Computed values

[SCAN] IrPt (space group R-3m, no. 166): unit cell volume (hexagonal axes) = 85.08 Å³, number of atoms in the cell = 6
[PBEsol] hexagonal ZnS: unit cell volume = 76.89 Å³, number of atoms in the cell = 4, volume per atom = 19.22 Å³
[r²SCAN] Ni10Pd6B (space group Im-3m, no. 229): unit cell volume = 413.1 Å³, number of formula units Z = 2
[PBEsol] Bi2S3O10 (space group C2/c, no. 15): unit cell volume (Z = 4) = 820.5 Å³